rev-vdW-DF2 predicts that yttrium barium copper oxide in #47 has a net magnetic moment of 0.00 μB per atom.
r2SCAN+U+rVV10 predicts that NaAgCuBr5 in C2/c has a net magnetic moment of 0.00 μB per atom.